Simulation summary

Q: What does PET-OMat-S (machine-learned potential) give for cubic Laves phase yttrium dialuminide?
A: The unit cell volume is 488.7 Å³ and the number of atoms in the cell is 24.

Q: What does DFT-r2SCAN give for AuGeTe [Pmn21]?
A: The unit cell volume is 160.5 Å³ and the number of formula units Z is 2.

Q: What does DFT-r2SCAN give for Li6Mg2CdSi3Te12 [I-4]?
A: The unit cell volume (Z = 2) is 1487 Å³.

Q: What does DFT-PBE give for rock-salt nickel oxide?
A: The unit cell volume (Z = 4) is 73.68 Å³.

Task: estimate the HSE12 result for NbVW2 [P4/mmm].
Answer: unit cell volume 61.83 Å³ and number of atoms in the cell 4

Task: estimate the DFT-PBEsol result for Mg2CdZnSe4 [Pm].
Answer: unit cell volume (8 atoms) 205.3 Å³

Q: What does DFT-PBE give for In2ScAlN4 [Pm]?
A: The unit cell volume (8 atoms) is 114.0 Å³.

Q: What does DFT-PBEsol give for MnRuBi3P [Pm] (remark: not the ground state)?
A: The unit cell volume (6 atoms) is 128.0 Å³ and the volume per atom is 21.34 Å³.

Q: What does PET-OMAD-S (machine-learned potential) give for Ti3GaC [Pm-3m]?
A: The unit cell volume is 69.78 Å³, the number of atoms in the cell is 5 and the volume per atom is 13.96 Å³.

Task: estimate the DFT-r2SCAN result for YZr4O9 [P1].
Answer: unit cell volume (Z = 1) 171.2 Å³

Q: What does DFT-r2SCAN give for Sc6As2PS3 [C2/m]?
A: The unit cell volume (Z = 2) is 452.8 Å³.

Task: estimate the DFT-HSE06 result for Ho3Th2Pa3O16 [Im-3m].
Answer: unit cell volume (Z = 4) 1262 Å³

Q: What does DFT-r2SCAN give for Ba3Mg4In2 [C2/m]?
A: The unit cell volume is 631.8 Å³ and the number of formula units Z is 2.

Task: estimate the DFT-PBEsol result for β-strontium bromide [Fm-3m].
Answer: unit cell volume 391.3 Å³ and number of formula units Z 4

Task: estimate the DFT-r2SCAN result for cadmium germanium phosphide [R3m].
Answer: unit cell volume (hexagonal axes) 278.0 Å³ and number of atoms in the cell 12

Task: estimate the optB88-vdW result for lithium iodide [P63mc].
Answer: unit cell volume 130.1 Å³ and number of formula units Z 2